DFT-PBEsol predicts that hexagonal CaGd$_2$Zn$_6$ in #191 has a volume of the unit cell of 180.0 Å³, a number of formula units Z of 1 and a volume per atom of 20.00 Å³.
r2SCAN+rVV10 gives Ag2Sn2Te3 in R-3m a volume of the unit cell (hexagonal axes) of 598.5 Å³ and a number of formula units Z of 3.
r2SCAN+SOC predicts that L21 HfCu$_2$Al has a volume of the unit cell (16 atoms) of 233.5 Å³.
PET-OMat-S+D3(BJ) (machine-learned potential) gives monoclinic ordered KLiMg$_{0.5}$Zn$_{0.5}$Te$_2$ in #8 a volume of the unit cell (20 atoms) of 585.3 Å³.
DFT-PBEsol predicts that tetragonal Sc$_2$V$_2$CoCu in #123 has a volume of the unit cell of 88.85 Å³ and a number of atoms in the cell of 6.
DFT-PBE predicts that B1 SrSe has a volume of the unit cell of 249.6 Å³ and a number of formula units Z of 4.
DFT-r2SCAN gives hexagonal ScTa$_3$ in #194 a volume of the unit cell (Z = 2) of 157.3 Å³.
CHGNet 0.3.0+D3(BJ) (machine-learned potential) gives tetragonal Cs$_2$HgO$_2$ in #139 a volume of the unit cell of 280.8 Å³ and a number of formula units Z of 2.
B3LYP gives tetragonal TlAgTe$_2$ in #119 a volume of the unit cell of 260.4 Å³ and a number of atoms in the cell of 8.
DFT-r2SCAN predicts that rhombohedral Na$_5$CuSb$_2$ in #166 has a volume of the unit cell (hexagonal axes, 24 atoms) of 635.7 Å³.
MACE-MPA-0 (machine-learned potential) gives monoclinic BaAs$_2$ in #11 (remark: doubtful: it relaxed to a cell whose proportions differ from the given one's by over 8%) a volume of the unit cell of 180.3 Å³ and a number of formula units Z of 2.
HSEsol gives cubic CsTlCl$_2$ in #225 a volume of the unit cell of 486.6 Å³ and a number of atoms in the cell of 16.
PET-OMat-S (machine-learned potential) gives tetragonal HfGeSi$_4$N$_8$ in #82 a volume of the unit cell of 307.0 Å³ and a number of atoms in the cell of 28.
PET-MAD-S 1.6 (machine-learned potential) gives tetragonal Na$_2$LaYS$_4$ in #119 a volume of the unit cell (16 atoms) of 381.7 Å³.
DFT (LDA) predicts that Zr2AuAg in I4/mmm has a volume of the unit cell (Z = 2) of 146.3 Å³.
rVV10 gives triclinic C$_{56}$H$_{62}$Ge$_2$ in #2 a volume of the unit cell of 1089 Å³ and a number of formula units Z of 1.
DFT-PBEsol gives rhombohedral In$_7$As$_2$Bi$_5$ in #160 a volume of the unit cell (hexagonal axes) of 1471 Å³ and a number of formula units Z of 3.
r2SCAN+rVV10 gives HfTiMo2O10 in P-1 a volume of the unit cell of 201.7 Å³ and a number of formula units Z of 1.
r2SCAN+rVV10 predicts that orthorhombic LiGe$_2$N$_3$ in #44 has a volume of the unit cell of 130.6 Å³ and a number of atoms in the cell of 12.
DFT-r2SCAN gives hexagonal GdIrPb in #189 a volume of the unit cell (Z = 3) of 201.1 Å³ and a volume per atom of 22.34 Å³.
DFT-r2SCAN gives cubic Zr$_6$Pd$_{16}$Al$_7$ in #225 a volume of the unit cell (116 atoms) of 1870 Å³.
DFT-r2SCAN gives tetragonal TaAsTe in #129 a volume of the unit cell of 139.9 Å³ and a number of formula units Z of 2.
r2SCAN+rVV10 gives tetragonal Bi$_2$Cu$_2$ScO$_4$Te$_2$ in #139 a volume of the unit cell (22 atoms) of 380.8 Å³.
PET-MAD-S 1.6+D3(BJ) (machine-learned potential) predicts that orthorhombic Cs$_2$Ca$_2$Cl$_5$Br in #65 has a volume of the unit cell of 638.3 Å³, a number of formula units Z of 2 and a volume per atom of 31.91 Å³.